Computed values

We ran r²SCAN on CaFeIn$_5$ (P4/mmm, No. 123) and found that its volume of the conventional unit cell (7 atoms) is 164.7 Å³ and its volume per atom is 23.53 Å³. We ran HSE on ScZrRh2 (P4/mmm) and found that its volume of the conventional unit cell (4 atoms) is 68.35 Å³. When Mg$_3$ZnPb$_2$S$_4$Se$_2$ (P1, No. 1) is calculated with PET-OMat-S (machine-learned potential), the conventional cell volume is 324.6 Å³, the number of formula units Z is 1 and the volume per atom is 27.05 Å³. When BPTeSe3 (R3m) is calculated with r2SCAN+rVV10, the unit cell volume (hexagonal axes, Z = 3) is 390.4 Å³. We ran r2SCAN+D3(BJ) on GePb$_4$C$_4$Sn (I-4, No. 82) and found that its unit-cell volume is 404.6 Å³ and its number of formula units Z is 2. We ran vdW-DF3-opt1 on PtZr2S3Te3 (Cm) and found that its unit cell volume (18 atoms) is 438.4 Å³ and its volume per atom is 24.35 Å³. We ran r²SCAN on Ag$_8$Al (I4/mmm, No. 139) and found that its conventional cell volume is 306.5 Å³, its number of formula units Z is 2 and its volume per atom is 17.03 Å³. We ran r2SCAN+U on Fe$_5$O$_7$ (Cm, No. 8) and found that its conventional cell volume is 234.7 Å³ and its number of formula units Z is 2. When Ni$_7$Sn (Fm-3m, No. 225) is calculated with r²SCAN, the unit cell volume is 372.5 Å³, the number of formula units Z is 4 and the volume per atom is 11.64 Å³. We ran GGA-PBEsol on Ti6IrCu (Pm-3) and found that its unit-cell volume (8 atoms) is 120.6 Å³ and its volume per atom is 15.08 Å³. When LaAuSi (P63/mmc) is calculated with GGA-PBE, the volume of the unit cell is 141.3 Å³ and the number of formula units Z is 2. When Ti3CrFe4S8 (P-3m1) is calculated with SevenNet-l3i5 (machine-learned potential) (remark: doubtful: it relaxed to a cell whose proportions differ from the given one's by over 8%), the unit cell volume is 212.0 Å³ and the number of atoms in the cell is 16. We ran GGA-PBEsol on Rh$_2$InGe$_2$ (P-3m1, No. 164) and found that its volume of the conventional unit cell (5 atoms) is 85.20 Å³ and its volume per atom is 17.04 Å³. We ran PET-OMat-S (machine-learned potential) on Cu$_2$ZnSnSe$_3$S (Cm, No. 8) and found that its unit-cell volume is 366.9 Å³ and its number of formula units Z is 2. When InGaSb$_2$ (P3m1, No. 156) is calculated with RPBE+D3, the unit cell volume (4 atoms) is 131.1 Å³. When Mo$_2$NiRh (Cmmm, No. 65) is calculated with SCAN, the conventional cell volume is 109.4 Å³, the number of atoms in the cell is 8 and the volume per atom is 13.67 Å³. We ran MACE-MPA-0 (machine-learned potential) on TiNbMoCo (F-43m, No. 216) and found that its conventional cell volume (16 atoms) is 241.2 Å³ and its volume per atom is 15.07 Å³. When RbSnH (P2$_1$/m, No. 11) is calculated with HISS+SOC, the volume of the conventional unit cell is 183.9 Å³ and the number of atoms in the cell is 6. When CdGa4P4S (R3m) is calculated with r2SCAN+rVV10, the volume of the conventional unit cell (hexagonal axes) is 627.3 Å³ and the number of formula units Z is 3. When Li$_2$NaAs (Fm-3m, No. 225) is calculated with SCAN, the unit cell volume (Z = 4) is 259.5 Å³ and the volume per atom is 16.22 Å³. When Li$_2$ScNpTe$_4$ (P2/m, No. 10) is calculated with r2SCAN+rVV10, the volume of the conventional unit cell (Z = 1) is 222.8 Å³ and the volume per atom is 27.85 Å³. When Co2MnSn (Fm-3m) is calculated with rVV10, the unit cell volume is 217.4 Å³, the number of formula units Z is 4 and the volume per atom is 13.59 Å³. We ran r²SCAN on RbNa$_2$NbO$_4$ (P2$_1$/m, No. 11) and found that its volume of the conventional unit cell is 274.1 Å³ and its number of formula units Z is 2. When NiSi (F-43m) is calculated with PET-OMat-S (machine-learned potential), the unit-cell volume (Z = 4) is 135.6 Å³.